Q: What does WC give for Cu₃AsS₃Se in Ama2, no. 40 (remark: doubtful: it includes the strain energy of another functional's geometry)?
A: The ΔE relative to the Cm configuration is 2.837 meV/atom.